DFT results

When monoclinic K5EuMo4O16 (P2/m) is calculated with r²SCAN, the effective density of states in the valence band at 300 K is 3.8e+20 per cm³, the VB1–VB2 splitting in the spin channel of the VBM is 0.03 eV and the energy distance to the opposite-spin VBM is 0.14 eV.